First-principles data

trigonal Cu1 F6 Tc1 Tl1 (#149); r²SCAN; convex hull distance ΔE_hull: 98 meV per atom; cohesive energy: 4.00 eV atom⁻¹; crystallographic density D_x: 5.01 g cm⁻³; DFT+SOC formation energy: -2.033 eV atom⁻¹
cubic Ni7 Zn1 (#225); TM; density of electronic states g(E) within roughly 0.2 eV on either side of the Fermi level: 1.095 states/eV per atom; spin polarization around the Fermi energy: -65.76 %; largest atomic spin magnetic moment: 0.551 μB
hexagonal MnSb; r²SCAN; spectral width of the hyperbolic regime: 0.00 eV; average interband contribution to Im(ε) in the 800–2500 nm range: 36
tetragonal Ca2 Ge2 In1 Pd5 (#127); r²SCAN; σ_abs/V for a small spherical nanoparticle in water at λ = 400–700 nm: 25 μm²/μm³; σ_abs/V for a small spherical nanoparticle in water at λ = 700–1350 nm: 6.2 μm²/μm³
cubic Fe1 Nb1 O6 Sr2 (#225); r2SCAN+U; convex hull distance ΔE_hull: 7 meV per atom; crystallographic density D_x: 5.53 g cm⁻³
monoclinic Hf1 O4 Si1 (#14); r²SCAN; magnetic moment: 0.00 μ_B/atom
Ge, B–As complex (BGe–AsGe); HSE06 (remark: shallow levels aren't counted); only stable charge state: 0 e
orthorhombic Pd1 Pt2 Zn8 (#71); r²SCAN; calculated band-gap energy: 0.00 eV
TiCu4ZnAl2 (I41/amd); r²SCAN; aluminum electric field gradient (V_zz): -2.08 ×10²¹ V/m²; quadrupole asymmetry parameter for aluminum: 0.83; absolute value of eQV_zz/h at the aluminum nucleus: 7.37 MHz; Al NQR frequency ν_NQR (highest line): 2.01 MHz
orthorhombic Cr5 Fe2 Mn1 Nb4 (#38); r²SCAN; manganese electric field gradient (V_zz): -1.84 ×10²¹ V/m²; quadrupole asymmetry parameter for manganese: 0.09; absolute value of eQV_zz/h at the manganese nucleus: 14.7 MHz; Mn NQR frequency ν_NQR (highest line): 4.40 MHz; iron electric field gradient (V_zz): -2.21 ×10²¹ V/m²; quadrupole asymmetry parameter for iron: 0.26
MgRuO4 (Pnc2); PBEsol+DMFT; highest long-lived on-site d-electron moment in the paramagnetic (PM) phase: 0.571 μB; maximum instantaneous local moment of a d shell: 1.778 μB; QP mass enhancement: 1.407
orthorhombic Mo5 Nb1 Ti1 (#42), ε_[010] = +0.5%, uniaxial; MACE-MPA-0 (machine-learned potential); volume per atom: 16.2 Å^3/atom